DFT results

Crystal & Space group & Theory & Bulk resistivity × MFP, basal plane [10⁻¹⁶ Ω m²] & ρλ along the c-axis [10⁻¹⁶ Ω m²] \\
\hline
InAuPdSb & P3m1, trigonal & GGA-PBEsol & 12.00 & 16.43 \\